Calculated properties

[r2SCAN meta-GGA] OsAg₃Br₂F₆ in #12: separation of the two highest valence bands in the VBM spin channel = 0.00 eV